| compound | symmetry | case | functional | remark | result |
|---|---|---|---|---|---|
| ScNi2AsO6 | No. 146 | - | LDA+U | - | maximum atom-resolved spin moment 1.652 Bohr magnetons |
| BaSrBr2F2 | P4mm | - | r2SCAN meta-GGA | - | electron density-of-states effective mass 0.61 m_e; effective conduction band density of states (300 K) 1.2e+19 per cm³; energy difference between the first and second conduction bands 0.45 eV; effective hole mass 3.7 m_e; m_dh* 5.8 m_e; effective density of states at the valence band edge at 300 K 3.5e+20 per cm³ |
| Fe3Co2 | No. 123 | (110) slab, 7.9 Å slab | DFT (PBEsol) | - | DOS near E_F (about ±0.2 eV) 0.733 states/eV per atom; spin polarisation in the vicinity of the Fermi level -54.07 %; maximum atom-resolved spin moment 2.869 Bohr magnetons |
| HgBeO2 | P21 | - | r2SCAN+rVV10 | - | ΔH_f -1.6 eV/atom |
| La2AgSi3 | No. 187 | - | DFT-LDA | - | DOS near E_F (about ±0.4 eV) 0.580 states/eV per atom |
| HfZrTi2Ir2 | Imm2 | 1 + 1 superlattice | DFT (PBEsol) | - | atomic volume 17 Å^3/atom |
| C28H24Cu2N6O12 | No. 2 | - | HSE06 hybrid DFT | - | calculated E_g^dir 3.53 eV |
| KLaSe2 | No. 166 | - | r2SCAN meta-GGA | - | κ_L along a at 300 K (BTE, r2SCAN) 5.17 W/mK; κ_lat,b (300 K, BTE, r2SCAN) 5.17 W/mK; lattice contribution to the c-axis thermal conductivity at 300 K from Boltzmann transport theory at the r2SCAN level 1.68 W/mK; Λ_50 at 300 K (phonon BTE, r2SCAN) 23.9 nm; isotopically pure average lattice thermal conductivity at 300 K (r2SCAN, BTE) 4.09 W/mK; fractional four-phonon contribution to the inverse lifetime of heat-carrying phonons at 300 K from Boltzmann transport theory at the r2SCAN level 13.8 % |
| CuAgBi2O4 | No. 12 | - | PBEsol0 | - | bulk modulus 56 GPa |
| TlAgCu2Br4 | No. 23 | - | r2SCAN+rVV10 | - | average Bader volume per Tl atom 29.9 Å3; average Bader volume per Ag atom 22.1 Å3; average Bader volume per Cu atom 17.2 Å3; average Bader volume per Br atom 32.1 Å3 |
| amorphous Ge26Te40Se34 | - | - | r2SCAN+rVV10 | a learned potential made the glass | mass density (ρ) 4.841 g/cc; Young's modulus E 17.167 GPa; mean coordination number (MCN) 2.553; mean bond length 2.526 Å; energy of formation -0.069 eV/atom |
| AgAu14Al | No. 123 | - | r2SCAN meta-GGA | - | average Bader volume per Ag atom 14.9 Å3; average Bader volume per Au atom 18.1 Å3; average Bader volume per Al atom 8.2 Å3 |
| RbNaS | No. 129 | -0.5% uniaxial deformation along [001] | DFT (PBEsol) | - | lowest zone-centre optic mode frequency (negative when imaginary) 65.27 cm⁻¹; mean phonon thermal conductivity κ_ph at a temperature of 300 K 1.524 W/mK; κ_L (⊥ c, 300 K) 1.637 W/mK; lattice thermal conductivity κ_L along c at 300 K 1.296 W/mK; average κ_L at 300 K (isotopically pure) 1.527 W/mK |
| LaGaBr | No. 164 | - | r2SCAN+rVV10 | - | atomic volume 29 Å^3/atom |
| PbTi3O7 | No. 11 | Bi_Pb center | HSE06 hybrid DFT | further charges may be stable | (+/0) thermodynamic transition level above the valence band edge 3.01 eV; (+/0) thermodynamic transition level below the conduction band edge 0.30 eV |
| Ca2AuZn2P3 | No. 194 | - | r2SCAN meta-GGA | - | optical absorption per unit volume of a small spherical particle in water between 400 and 700 nm 5.1 μm²/μm³; optical absorption per unit volume of a small spherical particle in water between 700 and 1350 nm 1.3 μm²/μm³ |